Computed values

DFT-r2SCAN predicts that Hf4ZnInC2 (space group P-6m2) has a permittivity at 633 nm (ε1) of -0.19 and a permittivity at 633 nm (ε2) of 13.
DFT-r2SCAN predicts that tetragonal Pr2Ni2In (space group #127) has a permittivity at 633 nm (ε1) of -1.8 and a permittivity at 633 nm (ε2) of 20.
r2SCAN+rVV10 predicts that tetragonal In4As3S (space group #121) has a permittivity at 633 nm (ε1) of 7.5 and a permittivity at 633 nm (ε2) of 0.47.
DFT-r2SCAN predicts that orthorhombic Sr3IrZn (space group #59) has a permittivity at 633 nm (ε1) of 0.02 and a permittivity at 633 nm (ε2) of 11.
DFT-r2SCAN gives RhIrPt2 (space group Pmm2) a permittivity at 633 nm (ε1) of -30 and a permittivity at 633 nm (ε2) of 28.
DFT-r2SCAN predicts that La3Ag2Sn4 (space group C2/m) has a permittivity at 633 nm (ε1) of 6.3 and a permittivity at 633 nm (ε2) of 20.
DFT-r2SCAN gives orthorhombic Sr2Cu5Al5 (space group #38) a permittivity at 633 nm (ε1) of -1.1 and a permittivity at 633 nm (ε2) of 26.
DFT-r2SCAN gives tetragonal Nb2MoRu (space group #123) a permittivity at 633 nm (ε1) of -8.7 and a permittivity at 633 nm (ε2) of 39.
DFT-r2SCAN gives Mg14CuBi (space group P-6m2) a permittivity at 633 nm (ε1) of -31 and a permittivity at 633 nm (ε2) of 18.
DFT-r2SCAN predicts that La2Ag3Ga5 (space group Ibam) has a permittivity at 633 nm (ε1) of -3.4 and a permittivity at 633 nm (ε2) of 18.
r2SCAN+rVV10 predicts that orthorhombic PtVSe5 (space group #63) has a permittivity at 633 nm (ε1) of 5.9 and a permittivity at 633 nm (ε2) of 14.
DFT-r2SCAN predicts that Mg3Ag4Ga4 (space group C2/m) has a permittivity at 633 nm (ε1) of -14 and a permittivity at 633 nm (ε2) of 28.